Computed values

Calculations on monoclinic bismuth chromite (absolute temperature 300 K) with r2SCAN+U yield a frequency below which heat is carried in 100 nm grains (50%) of 65 cm-1 and a frequency below which heat is carried in 100 nm grains (90%) of 284 cm-1.

Calculations on BaNa$_2$Si$_2$O$_6$ (P2$_1$, monoclinic) (absolute temperature 300 K) with r²SCAN yield a frequency below which heat is carried in 100 nm grains (50%) of 68 cm-1 and a frequency below which heat is carried in 100 nm grains (90%) of 652 cm-1.

Calculations on HgIn4As4Se (R3m) (at 300 K) with r2SCAN+rVV10 yield a frequency below which heat is carried in 100 nm grains (50%) of 53 cm-1 and a frequency below which heat is carried in 100 nm grains (90%) of 114 cm-1.

With r²SCAN, we obtain for Li2CaGeO4 (I-42m) (at 600 K) a frequency below which heat is carried in 100 nm grains (50%) of 113 cm-1 and a frequency below which heat is carried in 100 nm grains (90%) of 367 cm-1.

Calculations on CaPtO3 (Cmcm) (at 300 K) with r²SCAN yield a frequency below which heat is carried in 100 nm grains (50%) of 133 cm-1 and a frequency below which heat is carried in 100 nm grains (90%) of 321 cm-1.

Calculations on 2H-silver cobalt oxide (P6$_3$/mmc, hexagonal) (absolute temperature 300 K) with r2SCAN+U yield a frequency below which heat is carried in 100 nm grains (50%) of 181 cm-1 and a frequency below which heat is carried in 100 nm grains (90%) of 345 cm-1.

Calculations on AgPdF4 (C2/m) (at 300 K) with r²SCAN yield a frequency below which heat is carried in 100 nm grains (50%) of 54 cm-1 and a frequency below which heat is carried in 100 nm grains (90%) of 215 cm-1.

With r²SCAN, we obtain for CaMg2Al2N4 (Cm) (at 300 K) a frequency below which heat is carried in 100 nm grains (50%) of 150 cm-1 and a frequency below which heat is carried in 100 nm grains (90%) of 389 cm-1.